Computed values

CaGeSe2 in R-3m
functional: r²SCAN+rVV10
unit cell volume (hexagonal axes, Z = 3): 290.8 Å³

rutile (TiO2)
functional: DFT-PBE
unit-cell volume: 64.03 Å³
number of atoms in the cell: 6